Simulation summary

We ran PBE+D4+U on BiInO2 in No. 99 and found that its cell volume V is 72.13 Å³ and its number of formula units Z is 1. We ran r2SCAN+U on CuMo2O7 in P2/c and found that its volume of the conventional unit cell is 916.2 Å³ and its number of formula units Z is 6. We ran DFT (PBEsol) on Al3Fe5 in No. 71 and found that its volume of the conventional unit cell (16 atoms) is 178.0 Å³. When V6WPt in I4/mmm is calculated with MACE-MPA-0 (machine-learned potential), the volume of the unit cell (Z = 2) is 223.6 Å³. When Bi2La6Zn in No. 189 is calculated with PET-OMat-S (machine-learned potential), the conventional cell volume is 302.1 Å³ and the number of atoms in the cell is 9. When pyrite-type ruthenium diselenide is calculated with r2SCAN+D3(BJ)-ATM, the volume of the unit cell (Z = 4) is 210.8 Å³. When CdMgSe2 in No. 115 is calculated with DFT (PBEsol), the unit cell volume (8 atoms) is 217.0 Å³ and the volume per atom is 27.12 Å³. We ran DFT (PBE) on BiLiTe2 in No. 160 and found that its volume of the conventional unit cell (hexagonal axes) is 467.8 Å³ and its number of atoms in the cell is 12. We ran DFT-LDA on MoSe4Ta in No. 187 and found that its unit cell volume (Z = 1) is 121.0 Å³. When As2Ga3Ge2 in No. 8 is calculated with DFT (PBEsol), the cell volume V (28 atoms) is 638.7 Å³. When As2CoNiY in No. 129 is calculated with DFT (PBEsol), the volume of the conventional unit cell is 152.9 Å³, the number of formula units Z is 2 and the volume per atom is 15.29 Å³. We ran DFT (PBEsol) on C4Nb4Ta in No. 87 and found that its unit cell volume is 216.5 Å³, its number of atoms in the cell is 18 and its volume per atom is 12.03 Å³. We ran DFT (r2SCAN) on NbSiB in Cmcm and found that its cell volume (12 atoms) is 140.5 Å³. When Ba2CaLaS4 in No. 10 is calculated with r2SCAN+rVV10, the unit-cell volume is 222.9 Å³ and the number of formula units Z is 1. When Al2BN6Sc3 in No. 38 is calculated with DFT (r2SCAN), the volume of the unit cell (Z = 2) is 269.5 Å³. When AcSn3 in Pm-3m is calculated with DFT (r2SCAN), the unit-cell volume (4 atoms) is 118.7 Å³ and the volume per atom is 29.67 Å³. When Zr2Ag in I4/mmm is calculated with MACE-MPA-0 (machine-learned potential), the cell volume V (6 atoms) is 128.9 Å³ and the volume per atom is 21.49 Å³. We ran DFT (PBE) on LiGaAsCl in I212121 (remark: doubtful) and found that its unit-cell volume (16 atoms) is 377.7 Å³. We ran DFT (r2SCAN) on CeLaN2 in No. 166 and found that its cell volume V (hexagonal axes, 12 atoms) is 208.1 Å³ and its volume per atom is 17.34 Å³. When ScCrHfO5 in Cmc21 is calculated with DFT (PBE), the cell volume (Z = 4) is 411.5 Å³. We ran r2SCAN+U on La2CuNiO6 in R-3 and found that its cell volume (hexagonal axes, Z = 3) is 343.2 Å³. We ran SG4 on GaHfSi in No. 74 and found that its cell volume V is 190.1 Å³, its number of formula units Z is 4 and its volume per atom is 15.84 Å³. We ran DFT (r2SCAN) on Al8NiPt3 in No. 221 and found that its unit cell volume (12 atoms) is 199.2 Å³ and its volume per atom is 16.60 Å³. When H2Mg2O3 in No. 164 is calculated with BEEF-vdW, the unit cell volume (7 atoms) is 65.36 Å³.